formula  symmetry  theory  result
ZnTl$_2$SnP$_4$  I$\bar{4}$2m  r2SCAN+SOC  unit-cell volume 396.7 Å³; number of atoms in the cell 16
ScLu$_2$TaO$_7$  Cmcm  MACE-MPA-0 (machine-learned potential)  unit-cell volume 549.2 Å³; number of atoms in the cell 44
Ti$_4$Nb$_4$Zn  I4/mmm  r2SCAN+rVV10  unit-cell volume (18 atoms) 302.4 Å³
ordered Rb$_{1.5}$K$_{0.5}$SeO$_3$  P$\bar{3}$m1  r2SCAN  unit-cell volume (12 atoms) 249.7 Å³
LaYRu$_2$Co$_2$B$_4$  C222  r2SCAN  unit-cell volume 278.3 Å³; number of atoms in the cell 20; volume per atom 13.92 Å³
RuAl$_5$Cu$_2$  P$\bar{6}$m2  PBEsol  unit-cell volume (8 atoms) 114.7 Å³; volume per atom 14.34 Å³
Zr$_3$Mn$_2$Pd  P4/mmm  BLYP  unit-cell volume (6 atoms) 106.4 Å³
rhombohedral Sb2Se3  R-3m  PBE+D3(BJ)  unit-cell volume (hexagonal axes, 15 atoms) 393.7 Å³; volume per atom 26.25 Å³
Nb6MoRu  I4/mmm  PBEsol  unit-cell volume (Z = 2) 265.4 Å³; volume per atom 16.59 Å³
Ca$_3$LaIr  C2/m  r2SCAN  unit-cell volume 696.2 Å³; number of atoms in the cell 20
BaPtAuBiSb  P21/m  r2SCAN+rVV10  unit-cell volume 259.7 Å³; number of formula units Z 2; volume per atom 25.97 Å³
WCoGe  Pnma  PBEsol  unit-cell volume 157.4 Å³; number of atoms in the cell 12
Ba$_2$AuP  R$\bar{3}$m  r2SCAN  unit-cell volume (hexagonal axes) 441.7 Å³; number of formula units Z 3
CsCl-type TaMo  -  EAM (force field)  unit-cell volume 33.45 Å³; number of formula units Z 1; volume per atom 16.72 Å³
CdHg$_2$Se$_3$  Cmc2$_1$  r2SCAN  unit-cell volume 704.4 Å³; number of atoms in the cell 24; volume per atom 29.35 Å³
FeMn$_3$Zn$_4$  P4/mmm  PBEsol  unit-cell volume (Z = 1) 99.94 Å³
CaCoNbO$_5$  C2/c  PBE+U  unit-cell volume 428.8 Å³; number of formula units Z 4
Mn$_2$Si(P$_2$O$_7$)$_2$  C2/c  r2SCAN+U  unit-cell volume 1050 Å³; number of atoms in the cell 84; volume per atom 12.50 Å³
ScInSnAl  P-1  PBEsol  unit-cell volume (Z = 1) 83.43 Å³
Mg$_3$Zr$_2$  R$\bar{3}$m  PET-MAD-S 1.6 (machine-learned potential)  unit-cell volume (hexagonal axes) 350.0 Å³; number of formula units Z 3
ordered Zr$_{0.5}$Ti$_{0.5}$SnSe  P4mm  revTPSS  unit-cell volume 124.9 Å³; number of atoms in the cell 6; volume per atom 20.82 Å³
Pr$_2$ZnPdO$_6$  P2$_1$/c  r2SCAN  unit-cell volume 246.4 Å³; number of atoms in the cell 20; volume per atom 12.32 Å³
copper thiochromite  P2$_1$/m  PBE  unit-cell volume (Z = 2) 231.6 Å³; volume per atom 16.54 Å³
W$_2$Al  I4/mcm  r2SCAN  unit-cell volume (Z = 4) 183.2 Å³
BaMg$_4$Si$_3$  P4/mmm  SevenNet-l3i5 (machine-learned potential)  unit-cell volume (Z = 1) 184.4 Å³
Ba$_{12}$Zn$_6$Al  Im$\bar{3}$  r2SCAN  unit-cell volume (38 atoms) 1612 Å³
half-Heusler ScNiSb  F$\bar{4}$3m  r2SCAN  unit-cell volume 224.4 Å³; number of formula units Z 4; volume per atom 18.70 Å³
BaSrSe2O8  P-3m1  PBEsol  unit-cell volume 221.8 Å³; number of formula units Z 1
Ag$_2$ZnSiS$_4$  Pc  PBEsol  unit-cell volume 323.1 Å³; number of formula units Z 2
ErNiZnSi$_2$  P4/nmm  r2SCAN  unit-cell volume 154.5 Å³; number of atoms in the cell 10; volume per atom 15.45 Å³
wolframite indium niobate  -  vdW-DF-cx  unit-cell volume (Z = 2) 145.2 Å³
Nb$_3$AlC$_2$  P6$_3$/mmc  MACE-MPA-0 (machine-learned potential)  unit-cell volume 163.9 Å³; number of atoms in the cell 12; volume per atom 13.66 Å³